{"compound": "BaLaAg2", "space_group": "Pmn2_1", "method": "r2SCAN meta-GGA", "G-modulus [GPa]": 12.4, "modulus of elasticity [GPa]": 33.2, "Poisson's ratio σ": 0.34, "density [g/cm^3]": 6.38, "B [GPa]": 35.3, "universal anisotropic index": 0.06}
{"compound": "Ni5B3", "space_group": "I4/mcm", "method": "r2SCAN meta-GGA", "G-modulus [GPa]": 98, "modulus of elasticity [GPa]": 261}
{"compound": "scandium monotelluride (ScTe)", "space_group": "P-6m2", "method": "r²SCAN+rVV10", "G-modulus [GPa]": 46.1, "modulus of elasticity [GPa]": 113, "Poisson's ratio σ": 0.22, "density [g/cm^3]": 5.66, "B [GPa]": 66.9, "universal anisotropic index": 0.30, "expt.": "ScTe (hexagonal, P63/mmc): density = 5.65 g/cm³ (298 K)"}
{"compound": "W3GaAl3Ge2", "space_group": "C2", "method": "r2SCAN meta-GGA", "G-modulus [GPa]": 115, "modulus of elasticity [GPa]": 285, "Poisson's ratio σ": 0.24, "density [g/cm^3]": 10.5, "B [GPa]": 184, "universal anisotropic index": 0.40}